DFT results

Within r2SCAN+rVV10, hexagonal Mg3RuNi2In3 (P-62m) is found to have a volume of the conventional unit cell (9 atoms) of 151.8 Å³.
α-CsCl (Pm-3m) was studied in r²SCAN, where its volume of the conventional unit cell (Z = 1) equals 70.53 Å³.
Within HSE06, rutile MgF2 (P42/mnm) is found to have a volume of the conventional unit cell (Z = 2) of 65.82 Å³ and a volume per atom of 10.97 Å³.
Within r²SCAN, Ta2O5 (Cmmm) is found to have a volume of the conventional unit cell of 193.0 Å³, a number of atoms in the cell of 14 and a volume per atom of 13.78 Å³.
MgHgSi2P4 (I-4) was studied in PET-MAD-S 1.6+D3(BJ) (machine-learned potential), where its volume of the conventional unit cell (16 atoms) equals 331.2 Å³ and its volume per atom equals 20.70 Å³.
Within PET-OMat-S (machine-learned potential), InGaN2 (P4/mmm) is found to have a volume of the conventional unit cell of 46.44 Å³ and a number of atoms in the cell of 4.
tetragonal RbNaTl2Br8 (I-4) was studied in r2SCAN+rVV10, where its volume of the conventional unit cell equals 817.2 Å³, its number of atoms in the cell equals 24 and its volume per atom equals 34.05 Å³.
cubic Hg4TeSe3 (P-43m) was studied in PBE, where its volume of the conventional unit cell equals 258.2 Å³ and its number of atoms in the cell equals 8.